Crystal	Space group	Functional	Result	expt.
hexagonal Cr$_3$GeTa$_2$	No. 194	r2SCAN	shear modulus 137 GPa; elastic modulus (E) 346 GPa	-
rhombohedral As$_4$Ga$_4$SZn	No. 160	r2SCAN	shear modulus 45 GPa; elastic modulus (E) 112 GPa	-
tetragonal Ca$_4$In$_2$N	No. 141	PBEsol	shear modulus 36 GPa; elastic modulus (E) 85 GPa	-
orthorhombic Cu$_2$InY$_2$	No. 65	r2SCAN	shear modulus 27.4 GPa; elastic modulus (E) 73.3 GPa; Poisson ratio 0.34; calculated density 6.52 g/cm^3; B 73.6 GPa; universal anisotropy factor A$_U$ 2.1	-
tetragonal MgN$_4$WZn$_2$	No. 121	r2SCAN	shear modulus 68.0 GPa; elastic modulus (E) 177 GPa; Poisson ratio 0.30; calculated density 6.63 g/cm^3; B 151 GPa; universal anisotropy factor A$_U$ 0.63	-
rhombohedral CaSb$_2$U	No. 166	r2SCAN	shear modulus 27 GPa; elastic modulus (E) 68 GPa	-
Lu-123 (Ba$_2$Cu$_3$LuO$_7$)	-	r2SCAN	shear modulus 65.3 GPa; elastic modulus (E) 167 GPa; Poisson ratio 0.28; calculated density 7.35 g/cm^3; B 120 GPa; universal anisotropy factor A$_U$ 0.60	-
half-Heusler BiNiY	-	PBEsol	shear modulus 55 GPa; elastic modulus (E) 138 GPa	-
cubic Ca$_3$P$_2$	No. 206	r²SCAN+rVV10	shear modulus 18.9 GPa; elastic modulus (E) 49.6 GPa; Poisson ratio 0.31; calculated density 2.03 g/cm^3; B 43.5 GPa; universal anisotropy factor A$_U$ 0.17	Ca3P2 (trigonal, R3m): density 2.51 g/cm³
trigonal C$_6$Ga$_2$Hf$_9$	No. 162	r2SCAN	shear modulus 101 GPa; elastic modulus (E) 246 GPa	-
monoclinic ordered W$_{0.5}$Mo$_{0.5}$Rh$_2$	No. 12	r2SCAN	shear modulus 131 GPa; elastic modulus (E) 343 GPa; Poisson ratio 0.31; calculated density 13.4 g/cm^3; B 296 GPa; universal anisotropy factor A$_U$ 1.2	-
hexagonal BLuNi$_4$	No. 191	r2SCAN	shear modulus 87 GPa; elastic modulus (E) 224 GPa	-
rhombohedral La$_7$Mo$_7$O$_{30}$	No. 148	r²SCAN+rVV10	shear modulus 59 GPa; elastic modulus (E) 154 GPa	-
monoclinic AsK$_2$S$_4$Sb	No. 7	r2SCAN	shear modulus 8 GPa; elastic modulus (E) 21 GPa	-
rhombohedral Ir$_9$La$_2$Y	No. 166	r2SCAN	shear modulus 53.8 GPa; elastic modulus (E) 148 GPa; Poisson ratio 0.38; calculated density 15.9 g/cm^3; B 204 GPa; universal anisotropy factor A$_U$ 2.8	-
hexagonal AuSmSn	No. 186	r2SCAN	shear modulus 46.1 GPa; elastic modulus (E) 117 GPa; Poisson ratio 0.27; calculated density 10.6 g/cm^3; B 82.3 GPa; universal anisotropy factor A$_U$ 0.23	-
monoclinic C$_6$H$_{11}$NO$_4$	No. 5	r²SCAN+rVV10	shear modulus 10.4 GPa; elastic modulus (E) 26.1 GPa; Poisson ratio 0.25; calculated density 1.50 g/cm^3; B 14.2 GPa; universal anisotropy factor A$_U$ 1.9	-
monoclinic CGeMn$_2$SiY$_2$	No. 8	r2SCAN	shear modulus 63.7 GPa; elastic modulus (E) 157 GPa; Poisson ratio 0.23; calculated density 5.64 g/cm^3; B 96.2 GPa; universal anisotropy factor A$_U$ 0.87	-
SrPtSnGe2	I4mm	r2SCAN	shear modulus 27.6 GPa; elastic modulus (E) 74.5 GPa; Poisson ratio 0.35; calculated density 8.05 g/cm^3; B 82.7 GPa; universal anisotropy factor A$_U$ 0.04	-
monoclinic GePtTe$_4$	No. 12	r²SCAN+rVV10	shear modulus 23.0 GPa; elastic modulus (E) 60.5 GPa; Poisson ratio 0.32; calculated density 8.26 g/cm^3; B 50.5 GPa; universal anisotropy factor A$_U$ 2.4	-
CaNi2Al8	Pbam	r2SCAN	shear modulus 64.7 GPa; elastic modulus (E) 159 GPa; Poisson ratio 0.23; calculated density 3.50 g/cm^3; B 98.5 GPa; universal anisotropy factor A$_U$ 0.06	-
rhombohedral Mo$_2$O$_9$Ra$_3$	No. 167	r2SCAN	shear modulus 28 GPa; elastic modulus (E) 74 GPa	-
triclinic C$_{10}$H$_{12}$Nd$_2$O$_{14}$	No. 2	r²SCAN+rVV10	shear modulus 14.8 GPa; elastic modulus (E) 38.8 GPa; Poisson ratio 0.31; calculated density 2.90 g/cm^3; B 30.4 GPa; universal anisotropy factor A$_U$ 1.9	-
orthorhombic C$_4$Hf$_5$N	No. 71	r2SCAN	shear modulus 205 GPa; elastic modulus (E) 484 GPa; Poisson ratio 0.18; calculated density 12.9 g/cm^3; B 253 GPa; universal anisotropy factor A$_U$ 0.01	-